First-principles data

WMo3O12 (Pm)
functional: vdW-DF
unit cell volume (16 atoms): 223.4 Å³

monoclinic MoMn3O8 (P2/m, #10)
functional: SevenNet-l3i5 (machine-learned potential)
unit cell volume: 128.2 Å³
number of formula units Z: 1

monoclinic titanium tritelluride (P21/m, #11)
functional: HSE06+D3(BJ)
unit cell volume: 197.5 Å³
number of atoms in the cell: 8

CrIr3 (Pm-3m)
functional: r2SCAN
unit cell volume (4 atoms): 55.13 Å³

Hg6BeS2Se5 (R3m)
functional: PBEsol
unit cell volume (hexagonal axes, 42 atoms): 1095 Å³

η-MgZn2 (P63/mmc, #194)
functional: r2SCAN
unit cell volume (12 atoms): 192.1 Å³

Mn6SiB2 (Immm)
functional: r2SCAN
unit cell volume: 378.0 Å³
number of formula units Z: 4

tetragonal CsTlNb2O7 (P4/mmm, #123)
functional: PBEsol
unit cell volume: 169.7 Å³
number of formula units Z: 1